Computed values

## KVO3 (space group #57)
r²SCAN+U results
magnetic moment: 0.00 μB/formula unit